formula, space group, case, theory, remark, result
tetragonal GeNiZr, P4/nmm, at 5 GPa, PBEsol+DMFT, -, electronic heat capacity coefficient 4.989 mJ/(mol K²)
HfTaP2, P63/mmc, -, "r2SCAN, harmonic", -, top-to-bottom frequency ratio of the lowest-lying gap in the r2SCAN phonon spectrum (set to 1 in the absence of a gap) 2.53; r2SCAN ZPE 39.2 meV/atom; vibrational contribution to the entropy at 298 K using the r²SCAN functional 128.8 J/(mol K)
tetragonal Mn4MoTi5, P4/mmm, -, DFT (r2SCAN), -, E_above_hull 21 meV/atom; cohesive energy of the solid 4.30 eV atom⁻¹; total DOS at the Fermi energy 1.19 per eV per atom; γ_band 28.0 mJ/(mol K²); ρ_calc 6.11 g/cm³
tetragonal BiGa3, P4mm, -, DFT (r2SCAN), -, E_above_hull 165 meV/atom; cohesive energy of the solid 2.55 eV atom⁻¹; total DOS at the Fermi energy 0.40 per eV per atom; γ_band 3.76 mJ/(mol K²); ρ_calc 7.67 g/cm³; E_form (SOC) 0.161 eV atom⁻¹
rhombohedral CrS8Zr3, R-3m, -, r2SCAN+rVV10, -, heat capacity Cv at 50 K 60 J/(mol K); heat capacity Cv at 100 K 149 J/(mol K); heat capacity Cv at 200 K 242 J/(mol K); heat capacity Cv at 298 K 271 J/(mol K); heat capacity Cv at 600 K 292 J/(mol K); heat capacity Cv at 1000 K 296 J/(mol K)
tetragonal OTi2Zr2, P4/mmm, on the lattice of Hf2Zr2O, PBEsol+DMFT, -, electronic heat capacity coefficient 13.755 mJ/(mol K²)
rhombohedral Gd2Ni7, R-3m, -, DFT (r2SCAN), -, E_above_hull 0.0 meV/atom; cohesive energy of the solid 4.82 eV atom⁻¹; total DOS at the Fermi energy 0.78 per eV per atom; γ_band 16.47 mJ/(mol K²); ρ_calc 9.62 g/cm³
orthorhombic BaMn3O12P3, Imma, -, r2SCAN+U, -, heat capacity Cv at 50 K 51 J/(mol K); heat capacity Cv at 100 K 141 J/(mol K); heat capacity Cv at 200 K 256 J/(mol K); heat capacity Cv at 298 K 325 J/(mol K); heat capacity Cv at 600 K 418 J/(mol K); heat capacity Cv at 1000 K 450 J/(mol K)
BaAg2Zn3, P6/mmm, -, DFT (r2SCAN), -, E_above_hull 70 meV/atom; cohesive energy of the solid 2.20 eV atom⁻¹; total DOS at the Fermi energy 0.48 per eV per atom; γ_band 6.84 mJ/(mol K²); ρ_calc 7.22 g/cm³
monoclinic AlMn8Nb3, Cm, -, DFT (r2SCAN), -, E_above_hull 28 meV/atom; cohesive energy of the solid 4.14 eV atom⁻¹; total DOS at the Fermi energy 0.71 per eV per atom; γ_band 20.2 mJ/(mol K²); ρ_calc 7.22 g/cm³
AgCd2GaO4, I-42m, -, DFT (r2SCAN), -, heat capacity Cv at 50 K 56.0 J/(mol K); heat capacity Cv at 100 K 92.8 J/(mol K); heat capacity Cv at 200 K 140.8 J/(mol K); heat capacity Cv at 298 K 164.8 J/(mol K); heat capacity Cv at 600 K 188.8 J/(mol K); heat capacity Cv at 1000 K 196.0 J/(mol K)
orthorhombic MgPt6Zn5, Immm, -, DFT (r2SCAN), -, E_above_hull 0.0 meV/atom; cohesive energy of the solid 4.28 eV atom⁻¹; total DOS at the Fermi energy 0.22 per eV per atom; γ_band 6.2 mJ/(mol K²); ρ_calc 14.69 g/cm³; E_form (SOC) -0.650 eV atom⁻¹
orthorhombic C2CrLa, Amm2, -, DFT (r2SCAN), -, E_above_hull 85 meV/atom; total DOS at the Fermi energy 0.34 per eV per atom; γ_band 3.24 mJ/(mol K²); ρ_calc 6.04 g/cm³
tetragonal Al5Co4Cu, P4/mmm, -, PBEsol+DMFT, -, electronic heat capacity coefficient 11.91 mJ/(mol K²)
hexagonal Ru7W, P-6m2, -, DFT (r2SCAN), -, vibrational contribution to the entropy at 50 K 10.4 J/(mol K); vibrational contribution to the entropy at 100 K 59.2 J/(mol K); vibrational contribution to the entropy at 200 K 159.2 J/(mol K); vibrational contribution to the entropy at 298 K 231.2 J/(mol K); vibrational contribution to the entropy at 600 K 364.8 J/(mol K); vibrational contribution to the entropy at 1000 K 465.6 J/(mol K)
a-IZO (In:Zn = 50:50), -, -, r2SCAN+rVV10, a learned potential made the glass, phonon entropy Sph (T = 300 K) 2.78 k_B per atom; zero-point vibrational energy (ZPVE) 58.3 meV/atom
orthorhombic CaLa, Pmmn, -, DFT (r2SCAN), -, E_above_hull 28 meV/atom; cohesive energy of the solid 2.98 eV atom⁻¹; total DOS at the Fermi energy 0.84 per eV per atom; γ_band 3.94 mJ/(mol K²); ρ_calc 3.70 g/cm³
Ca2GaTaO6, P21/c, -, DFT (r2SCAN), -, heat capacity Cv at 50 K 23 J/(mol K); heat capacity Cv at 100 K 79 J/(mol K); heat capacity Cv at 200 K 157 J/(mol K); heat capacity Cv at 298 K 195 J/(mol K); heat capacity Cv at 600 K 233 J/(mol K); heat capacity Cv at 1000 K 243 J/(mol K)
MnCrV4O12, P1, -, r2SCAN+U, -, heat capacity Cv at 50 K 54 J/(mol K); heat capacity Cv at 100 K 142 J/(mol K); heat capacity Cv at 200 K 263 J/(mol K); heat capacity Cv at 298 K 329 J/(mol K); heat capacity Cv at 600 K 409 J/(mol K); heat capacity Cv at 1000 K 432 J/(mol K)
tetragonal CGd2Ge2Sc2, I4/mmm, -, DFT (r2SCAN), -, E_above_hull 0.0 meV/atom; cohesive energy of the solid 5.46 eV atom⁻¹; total DOS at the Fermi energy 0.07 per eV per atom; γ_band 1.12 mJ/(mol K²); ρ_calc 6.30 g/cm³
hexagonal Ni12P7Pr2, P-6, -, DFT (r2SCAN), -, E_above_hull 37 meV/atom; total DOS at the Fermi energy 0.44 per eV per atom; γ_band 21.6 mJ/(mol K²); ρ_calc 7.51 g/cm³
tetragonal BaPr2S5Zn, I4/mcm, -, DFT (r2SCAN), -, heat capacity Cv at 50 K 74.7 J/(mol K); heat capacity Cv at 100 K 144.9 J/(mol K); heat capacity Cv at 200 K 195.3 J/(mol K); heat capacity Cv at 298 K 209.7 J/(mol K); heat capacity Cv at 600 K 220.5 J/(mol K); heat capacity Cv at 1000 K 223.2 J/(mol K)
monoclinic Ag2CuZn3, C2/m, -, DFT (r2SCAN), -, E_above_hull 70 meV/atom; cohesive energy of the solid 2.35 eV atom⁻¹; total DOS at the Fermi energy 0.26 per eV per atom; γ_band 3.66 mJ/(mol K²); ρ_calc 8.94 g/cm³
tetragonal AgCa5Ga2, I4/mcm, -, DFT (r2SCAN), -, E_above_hull 15 meV/atom; cohesive energy of the solid 2.74 eV atom⁻¹; total DOS at the Fermi energy 0.70 per eV per atom; γ_band 13.20 mJ/(mol K²); ρ_calc 3.16 g/cm³